DFT results

1. monoclinic BaSb₂O₄ [C2/m]: r2SCAN+D3(BJ) volume of the unit cell (28 atoms) 577.2 Å³, volume per atom 20.61 Å³